Simulation summary

Task: estimate the r2SCAN result for Hf2O13Ta2Zr2 in C2/m, #12 (temperature: 300).
Answer: average LTC at 300 K excluding isotope scattering, from r2SCAN Boltzmann transport calculations 8.28 W/m-K, relative weight of four-phonon processes in the scattering of heat-conducting phonons at 300 K (r2SCAN Boltzmann transport) 8.9 % and phonon mean free path at 50% cumulative lattice thermal conductivity at 300 K (BTE, r2SCAN) 17.9 nm

Q: What does r²SCAN+D4 give for Bi10Se3 in R-3m, #166 (remark: without scattering by electrons; metallic, and in good metals electrons carry most of the heat; the lattice part leaves out scattering by electrons, so may be too high)?
A: The average LTC at 300 K excluding isotope scattering, from r2SCAN Boltzmann transport calculations is 1.24 W/m-K.